Computed values

| formula | symmetry | method | remark | result |
|---|---|---|---|---|
| NiMn₃As | P4̄m2, #115 | GGA-PBEsol | doubtful | magnetic moment 0.00 μB per formula unit |
| MoThHgSe₆ | P4̄, #81 | r2SCAN+rVV10 | - | magnetic moment per formula unit 0.00 μB |
| CsMnFeO6 | P-31m | BEEF-vdW | not the ground state; doubtful | total magnetic moment per formula unit 3.86 μB |
| In₂Cs₂Br₅Cl | I4mm, #107 | r2SCAN+rVV10 | - | total spin moment per formula unit 0.00 μB |
| Ti₂Sc₃Ge₃ | P6₃/mcm, #193 | GGA-PBE | - | total spin moment per formula unit 0.00 μB |
| FePd8Ni2 | C2/m | GGA-PBEsol | - | total spin moment 7.47 μB/formula unit |
| Mn₂Lu₂O₅ | Pbam, #55 | r²SCAN | - | total magnetic moment 0.00 μB per formula unit |
| AlCdSbS | I2₁2₁2₁, #24 | HSE | - | total magnetic moment per formula unit 0.00 μB |
| AlPr₃C | Pm3̄m, #221 | GGA-PBE | another spin order may be lower | total magnetic moment per formula unit 6.13 μB |
| Co2FeRuS5 | Pca21 | r2SCAN+rVV10 | - | total magnetic moment 0.00 μB/formula unit |
| RuY₆Cl₁₀ | P1̄, #2 | r2SCAN+rVV10 | - | total spin moment 0.00 μB per formula unit |
| InMoF6 | R-3 | HSE | the magnetic order is undecided | net moment per formula unit 0.00 μB |
| Sn3W2O9 | P63/m | r²SCAN | - | net moment 0.00 μB/formula unit |
| Dy₂TeSe₂ | Immm, #71 | HSE | 4f moments left out | net moment per formula unit 0.00 μB |
| NiCs₃O₃ | Amm2, #38 | r²SCAN | - | total magnetic moment per formula unit 0.00 μB |
| Ni₂Pd₂Pt₃ | R3m, #160 | GGA-PBE | another spin order may be lower | magnetic moment 2.69 μB per formula unit |
| dihydroxyaluminum sodium carbonate | Imma, #74 | r²SCAN | - | magnetic moment 0.00 μB per formula unit |
| SrAlPbH | P-3m1 | r2SCANh | - | total spin moment per formula unit 0.00 μB |
| ZnIr₂Sr₂ | Immm, #71 | r²SCAN | - | total magnetic moment 0.00 μB per formula unit |
| Sr2CrO3 | Immm | GGA-PBE | - | net magnetic moment 0.00 μB per formula unit |
| Ga₂Y | P6/mmm, #191 | r²SCAN | - | net magnetic moment 0.00 μB/formula unit |
| NaMnSb | P4/nmm | r2SCAN+rVV10 | - | net magnetic moment 0.00 μB/formula unit |
| Fe₁₇Y₂ | R3̄m, #166 | HSE | - | total spin moment 43.67 μB/formula unit |
| NbInZn₂N₄ | Pm, #6 | r2SCAN+rVV10 | - | total spin moment 0.00 μB per formula unit |
| Zn₃IrCa | Cmcm, #63 | r²SCAN | - | magnetic moment 0.00 μB per formula unit |
| CsSbSe₂ | P2₁/c, #14 | r2SCAN+rVV10 | - | magnetic moment 0.00 μB per formula unit |
| CuCs₂F₄ | Cmce, #64 | GGA-PBE | - | total magnetic moment per formula unit 1.00 μB |
| sudburyite (palladium antimonide) | P6₃/mmc, #194 | r²SCAN | - | magnetic moment per formula unit 0.00 μB |
| LiNa₂K₃AsP₁₇ | P1, #1 | r²SCAN | - | total magnetic moment 0.00 μB per formula unit |
| Mn₂C | Pbcn, #60 | r²SCAN | - | net magnetic moment 5.3 μB/formula unit |
| Ir₅Mn | P2/m, #10 | r²SCAN | - | net moment per formula unit 0.00 μB |
| HfTi3C2 | R-3m | r²SCAN | - | magnetic moment 0.00 μB per formula unit |